Computed values

Compound & Space group & System & Theory & Remark & Result & observed \\
\hline
cadmium telluride(001) surface & Pnma & t_film = 7.7 Å & LDA & doubtful: the cells may differ in a second way, such as a distortion that only some of them made, so their differences needn't come from the stated change & CBM depth below vacuum 4.28 eV & CdTe (zinc blende, F-43m): surface electron affinity 4.3 eV \\
LiPbPuO₅ & C2/c & - & r2SCAN+U & - & convex hull distance ΔE_hull 119 meV per atom; D_calc 7.33 g/cc & - \\